First-principles data

| Formula | Space group | Case | Functional | Remark | Formation enthalpy [eV atom⁻¹] |
|---|---|---|---|---|---|
| HfPtSi | Pnma, no. 62 | - | LDA | - | -1.16 |
| CeNi9Si4 | I4/mcm, no. 140 | - | r2SCAN | - | -0.58 |
| PNbO4 | Cmcm | - | SevenNet-l3i5 (machine-learned potential) | doubtful: it relaxed to a cell whose proportions differ from the given one's by over 8% | -2.03 |
| AgPb5Br12 | C2/m, no. 12 | - | r2SCAN+rVV10 | - | -0.88 |
| YAgSi | P-62m | - | r2SCAN | - | -0.64 |
| Pd15P2 | R-3, no. 148 | - | r2SCAN | - | -0.27 |
| CuSi2P3 | Imm2, no. 44 | - | r2SCAN | - | -0.27 |
| Al2Ge2TeSe | P2/m | - | SG4 | doubtful: it includes the strain energy of another functional's geometry | -0.30 |
| SrEu2Zn | P4/mmm, no. 123 | - | r2SCAN+rVV10 | - | -0.12 |
| HfMoCr4 | F-43m | - | r2SCAN | - | 0.19 |
| Y3InP | Pnma, no. 62 | - | r2SCAN+rVV10 | - | -1.04 |
| Zn2HfMo4N8 | P2/m | - | r2SCAN | - | -0.73 |
| Sc4AuAg3 | P4/mmm, no. 123 | - | HSE06 | - | -0.43 |
| Pd3CuH2 | Cmmm, no. 65 | - | r2SCAN | - | -0.06 |
| K4Li2AlGaP4 | I222, no. 23 | - | LDA | - | -0.66 |
| DyRh5Si3 | P6_3/m, no. 176 | - | r2SCAN | - | -1.04 |
| Hf2PtSe4Te2 | Cm, no. 8 | - | r2SCAN+rVV10 | - | -0.98 |
| V2MnPd9 | P4/mmm, no. 123 | - | r2SCAN | - | -0.31 |
| ErZrSbO5 | C222_1, no. 20 | non-spin-polarized | r2SCAN+rVV10 | - | -3.13 |
| Sc2As | P4/nmm, no. 129 | - | PET-MAD-S 1.6 (machine-learned potential) | - | -1.08 |
| CoPtCu6 | P-6m2 | - | rMS-RPBEl | - | 0.02 |
| Na2Ni(CO3)(SO4) | P21/m | - | r2SCAN+U | - | -1.77 |
| In2GaP2As | Immm, no. 71 | - | MS2 | doubtful: it includes the strain energy of another functional's geometry | 0.00 |
| KPd(SO4)2 | C2/m, no. 12 | - | r2SCAN | - | -1.37 |
| Cu5AgSn2Sb2 | Pm | - | HSE06 | - | 0.06 |
| Ba4CuAuSb2 | P4/mmm | - | LDA | doubtful: it includes the strain energy of another functional's geometry | -0.74 |
| Pu2Al3Ge | R-3m, no. 166 | - | r2SCAN | - | -0.52 |
| ZrTi3Ni12 | P4/mmm | - | r2SCAN | - | -0.43 |
| Sc3IrO7 | C222_1, no. 20 | - | r2SCAN | - | -2.83 |
| Lu3Fe2AlSi2 | Cmcm | - | r2SCAN | - | -0.49 |
| Sr24MnNbW6N32 | P1, no. 1 | - | r2SCANh | - | -1.06 |
| Cu2ZrSe2S | C2/m, no. 12 | - | r2SCAN | - | -0.94 |